## cubic Cs2NaAlCl6 [Fm-3m, #225]
PBE results
unit cell volume (Z = 4): 1138 Å³

## orthorhombic TlZnMoO4(OH) [P212121, #19]
r2SCAN results
unit cell volume: 500.4 Å³
number of atoms in the cell: 36
volume per atom: 13.90 Å³

## fcc Ir [Fm-3m, #225]
PBEsol, at 300 K with vibrations, on the crystal relaxed again in that results
unit-cell volume (4 atoms): 56.52 Å³

## NaGaH3 [P21/c]
r2SCAN results
unit-cell volume: 266.2 Å³
number of atoms in the cell: 20